Simulation summary

Ba3Cu4Si2 in #12 / r²SCAN / mean Bader atomic volume of barium 29.4 Å³ / mean Bader atomic volume of copper 19.9 Å³ / mean Bader atomic volume of silicon 25.1 Å³
Ta3Nb8 in #12 / r²SCAN / mean Bader atomic volume of tantalum 19.1 Å³ / mean Bader atomic volume of niobium 17.6 Å³